## Np₃O₈F₂ in P1̄, triclinic
r2SCAN+rVV10 results
in-plane effective electron mass m*e,∥: 6.8 m₀
conduction-band density-of-states effective mass: 11 m₀
effective density of states in the conduction band at 300 K: 9.1e+20 cm^-3
energy offset of the next same-spin conduction band: 0.00 eV
absolute energy difference between the majority- and minority-spin conduction band edges: 0.29 eV
density-of-states mass md* for holes: 38 m₀

## RhTeCl in C2/m, monoclinic
r2SCAN+rVV10 results
in-plane effective electron mass m*e,∥: 0.47 m₀
conduction-band density-of-states effective mass: 1.9 m₀
effective density of states in the conduction band at 300 K: 6.4e+19 cm^-3
CB1–CB2 separation: 0.36 eV
mh: 1.5 m₀
in-plane effective mass of holes: 1.8 m₀

## MnW₂Se₂S₄ in Pc, monoclinic
r2SCAN+rVV10 results
in-plane effective electron mass m*e,∥: 2.8 m₀
conduction-band density-of-states effective mass: 7.3 m₀
effective density of states in the conduction band at 300 K: 5e+20 cm^-3
energy offset of the next same-spin conduction band: 0.00 eV
mh: 2.0 m₀
in-plane effective mass of holes: 1.3 m₀

## As₂OS₂ in P1, triclinic
r2SCAN+rVV10 results
in-plane effective electron mass m*e,∥: 0.87 m₀
conduction-band density-of-states effective mass: 0.69 m₀
effective density of states in the conduction band at 300 K: 1.4e+19 cm^-3
CB1–CB2 separation: 0.64 eV
mh: 0.58 m₀
in-plane effective mass of holes: 0.86 m₀